First-principles data

Q: What does HSE06 hybrid DFT give for quartz-type GeO2?
A: The unit cell volume is 126.4 Å³, the number of atoms in the cell is 9 and the volume per atom is 14.05 Å³.

Task: estimate the HSE06 hybrid DFT result for V4Ga3FeLa8O24 (P-1).
Answer: conventional cell volume (Z = 1) 479.2 Å³

Task: estimate the r²SCAN+rVV10 result for GeSe (R-3m).
Answer: cell volume (hexagonal axes) 286.0 Å³, number of atoms in the cell 12 and volume per atom 23.83 Å³

Task: estimate the DFT (PBEsol) result for AlB2-type TaB2.
Answer: cell volume (3 atoms) 27.16 Å³

Task: estimate the DFT (PBEsol) result for LuK3H2F4 (C2/m).
Answer: volume of the conventional unit cell 374.4 Å³, number of atoms in the cell 20 and volume per atom 18.72 Å³

Q: What does DFT (PBE) give for AuCa3 (Pnma)?
A: The cell volume is 529.0 Å³ and the number of formula units Z is 4.

Task: estimate the r2SCAN meta-GGA result for In3Sc5C4S4 (Cm).
Answer: unit cell volume 509.2 Å³, number of formula units Z 2 and volume per atom 15.91 Å³

Task: estimate the r2SCAN meta-GGA result for cubic PbCsCl3.
Answer: volume of the unit cell (Z = 1) 182.6 Å³